At the r2SCAN+U level, a randomly mixed alloy of Ta2V0.25Fe0.75O6 (P42/mnm) shows an average V–O nearest-neighbor distance of 2.13 Å and an average Fe–O nearest-neighbor distance of 2.14 Å.
At the DFT (r2SCAN) level, a randomly mixed alloy of NbxTa1−xC (x = 0.5) (Fm-3m) shows an average Nb–C nearest-neighbor distance of 2.24 Å and an average Ta–C nearest-neighbor distance of 2.23 Å.
At the DFT (r2SCAN) level, a randomly mixed alloy of HfxSc1−xB2 (x = 0.25) (P6/mmm) shows an average Hf–B nearest-neighbor distance of 2.52 Å and an average Sc–B nearest-neighbor distance of 2.52 Å.
At the r2SCAN+U level, a randomly mixed alloy of Sr2Co0.5Ca0.5WO6 (P-1) shows an average Co–O nearest-neighbor distance of 2.13 Å and an average Ca–O nearest-neighbor distance of 2.26 Å.